At the PBEsol+SOC level, C14H26PdO6 (space group P-1, No. 2) shows a theoretical minimum direct energy gap of 2.442 eV. According to r²SCAN+D3(BJ)-ATM, ZnC4H4S4 (space group C2, No. 5) has a theoretical minimum direct energy gap of 2.601 eV. At the HSE12s level, RhPSe (space group P213, No. 198) (pressure: 10 GPa) shows a theoretical minimum direct energy gap of 2.317 eV. At the hybrid DFT (HSE06) level, K3AsP2 (space group C2/c) (+1.6% uniaxial strain along [100], other dimensions held) shows a theoretical minimum direct energy gap of 1.242 eV. According to DFT-PBEsol, Ba3In2O6 (space group I4/mmm, No. 139) (-0.8% isotropic strain within the (001) plane) has a theoretical minimum direct energy gap of 1.557 eV. At the hybrid DFT (HSE06) level, Li4Ba2SrCaP4 (space group C2/m) (+1.5% uniaxial strain along [100]) shows a theoretical minimum direct energy gap of 1.682 eV, a strain energy per atom of 0.927 meV atom⁻¹ and an applied uniaxial stress (σ > 0 for tension) of 0.941 GPa. According to GLLB-SC, sulfur (S) (space group P21/c, No. 14) (pressure: 2 GPa) has a theoretical minimum direct energy gap of 3.434 eV. According to GW (G₀W₀@r²SCAN), C8H4N2Se2 (space group P21/c, No. 14) has a theoretical minimum direct energy gap of 4.867 eV.